Computed values

Within DFT-r2SCAN, Mn3SiO8 (space group Cmmm) is found to have a unit cell volume of 211.9 Å³ and a number of atoms in the cell of 24.
Mg3HgO4 (space group Imm2) was studied in DFT-PBEsol, where its unit cell volume equals 201.1 Å³ and its number of atoms in the cell equals 16.
LaInSe3 (space group P2_1/m) was studied in PET-OMAD-S (machine-learned potential), where its unit cell volume (Z = 2) equals 287.4 Å³.
Sc3Ru2Au (space group P4/mmm) was studied in SevenNet-0 (machine-learned potential), where its unit cell volume (6 atoms) equals 106.0 Å³.
Within DFT-r2SCAN, Sc5N4 (space group R-3m) is found to have a unit cell volume (hexagonal axes) of 348.8 Å³, a number of atoms in the cell of 27 and a volume per atom of 12.92 Å³.
Bi4SSe3Te2 (space group R3m) was studied in rev-vdW-DF2, where its unit cell volume (hexagonal axes) equals 906.7 Å³, its number of formula units Z equals 3 and its volume per atom equals 30.22 Å³.
InTiTe2 (space group R-3m) was studied in r2SCAN+rVV10, where its unit cell volume (hexagonal axes, Z = 3) equals 330.2 Å³ and its volume per atom equals 27.52 Å³.
TaC2 (space group P6/mmm) was studied in PET-MAD-S 1.6 (machine-learned potential) (remark: doubtful: it relaxed to a cell whose proportions differ from the given one's by over 8%), where its unit cell volume (Z = 1) equals 25.60 Å³.
Within r2SCAN+rVV10, Ba2CdBi2 (space group Ibam) is found to have a unit cell volume of 786.4 Å³ and a number of atoms in the cell of 20.
LuRh3B (space group Pm-3m) was studied in DFT-PBEsol, where its unit cell volume equals 70.08 Å³, its number of formula units Z equals 1 and its volume per atom equals 14.02 Å³.
Zr2Sn2S5Se3 (space group Pm) was studied in rev-vdW-DF2, where its unit cell volume equals 290.1 Å³ and its number of atoms in the cell equals 12.
Within DFT-r2SCAN, InGaBAs3 (space group Imm2) is found to have a unit cell volume (Z = 2) of 254.3 Å³.